We ran G0W0 from r2SCAN on LiAl$_{2}$SbTe$_{2}$ [No. 119] and found that its computed G0W0 band gap is 2.48 eV. When aluminium arsenite [No. 148] is calculated with G0W0 from r2SCAN, the computed G0W0 band gap is 6.46 eV.